We ran r²SCAN on tetragonal La2Ni3AuGa4 (P-4m2, No. 115) and found that its unscreened Drude ħω_p is 4.27 eV, its lowest of the three principal unscreened plasma energies is 3.16 eV, its energy of the lowest-lying plasmon is 13.06 eV, its localised surface plasmon Q factor (−ε1/ε2) for 633 nm light is 0.41, its solar energy absorption of an opaque layer is 37 % and its T_vis of a 10 nm film is 33 %.
We ran r²SCAN on tetragonal AgZn2GaO4 (I-42m, No. 121) and found that its density ρ is 6.12 g/cm^3, its E_hull (compound itself excluded from the hull) is 81 meV per atom and its atomisation energy per atom is 3.92 eV/atom.
When tetragonal SrMgGa2Al (I-4m2, No. 119) is calculated with r²SCAN, the shortest Ga–Ga distance is 2.55 Å, the Ga–Al nearest-neighbor distance is 2.72 Å, the Mg–Ga nearest-neighbor distance is 2.72 Å and the Sr–Ga nearest-neighbor distance is 3.36 Å.
When the (1 0 -2) G-La2Si2O7 surface (P21/c, No. 14) (outermost layer La, subsurface 2 O, from the bulk band edges) is calculated with HSE, the surface ionization energy is 5.86 eV.
We ran r²SCAN on tetragonal NbV2Al (P4/mmm, No. 123) and found that its D(EF) is 0.24 per eV per atom.
We ran r²SCAN+rVV10 on B2 TmSb and found that its average atomic basin volume of thulium from Bader analysis is 17.4 Å^3 and its average atomic basin volume of antimony from Bader analysis is 34.3 Å^3.
We ran GGA-PBEsol on the (3 1 0) tetragonal La4ThSb5 surface (I4/m, No. 87) and found that its vacuum work function is 3.63 eV.
We ran r²SCAN+D3(BJ) on tetragonal Mg2Ag2AsP (P4/nmm, No. 129) (4 + 4 superlattice) and found that its formation energy is -0.35 eV/atom.
When hexagonal Ti5In (P-62m, No. 189) is calculated with r²SCAN, the bare plasma frequency ωpl is 2.54 eV, the vF,rms is 2.44 ×10⁵ m/s, the bulk resistivity × electron mean free path is 19.3 ×10⁻¹⁶ Ω m², the minimum plasma frequency is 2.33 eV, the maximum Drude plasma frequency is 2.92 eV and the resistivity–mean free path product along the best axis is 15.9 ×10⁻¹⁶ Ω m².
When tetragonal CuMg2GaS4 (I-42m, No. 121) (at 600 K) is calculated with r²SCAN, the frequency at 50% cumulative lattice thermal conductivity is 41 cm-1 and the frequency at 90% cumulative lattice thermal conductivity is 135 cm-1.
We ran r²SCAN on Sr2AlVO6 (Fm-3m) and found that its electronic contribution to the dielectric constant is 5.55, its ionic contribution to the dielectric constant is 35.0, its refractive index n is 2.36, its birefringence δ is 0.000, its reflectance R (hν < Eg) is 0.163 and its clamped-ion polarisability is 15.7 Å³ per formula unit.
We ran r²SCAN0 on Cs4K2SbP (P-6m2) and found that its calculated Eg is 1.47 eV.